{"formula": "intermetallic LuHf5", "sg": "P-62m", "xc": "r2SCAN", "volume of the unit cell (Z = 1) [Å³]": 138.6, "volume per atom [Å³]": 23.10}
{"formula": "CoC2N2SeS", "sg": "Cm", "xc": "rVV10", "remark": "doubtful", "volume of the unit cell [Å³]": 225.6, "number of formula units Z": 2, "volume per atom [Å³]": 16.11}
{"formula": "palladium platinum nickel germanide (PdPtNi2Ge2)", "sg": "P4mm", "xc": "PET-OMat-S (machine-learned potential)", "volume of the unit cell (Z = 1) [Å³]": 83.19}
{"formula": "Ti2Nb7WSe16", "sg": "P-6m2", "xc": "r2SCAN+rVV10", "volume of the unit cell [Å³]": 537.4, "number of atoms in the cell": 26}
{"formula": "GeTiO4", "sg": "P63", "xc": "PET-OMat-S (machine-learned potential)", "volume of the unit cell (12 atoms) [Å³]": 265.6}
{"formula": "lutetium osmium germanide (LuOs2Ge2)", "sg": "I4/mmm", "xc": "HSE06", "volume of the unit cell (10 atoms) [Å³]": 174.3}
{"formula": "anti-K2NiF4-type Bi2Ca4O", "xc": "HSE06", "volume of the unit cell [Å³]": 371.6, "number of atoms in the cell": 14}
{"formula": "yttrium fluoride (YF3)", "sg": "P-3m1", "xc": "PET-OMAD-S (machine-learned potential)", "volume of the unit cell (4 atoms) [Å³]": 57.59, "volume per atom [Å³]": 14.40}
{"formula": "tungsten titanium nitride (W4TiN5)", "sg": "P-6m2", "xc": "HSE06", "volume of the unit cell [Å³]": 99.14, "number of formula units Z": 1}
{"formula": "Al2PSb", "sg": "R3m", "xc": "PBEsol", "volume of the unit cell (hexagonal axes) [Å³]": 295.5, "number of formula units Z": 3}
{"formula": "VPd12Ag3", "sg": "P4/mmm", "xc": "r2SCAN", "volume of the unit cell (16 atoms) [Å³]": 243.4}
{"formula": "strontium magnesium selenide (SrMg2Se4)", "sg": "Immm", "xc": "r2SCAN+rVV10", "volume of the unit cell [Å³]": 340.1, "number of formula units Z": 2}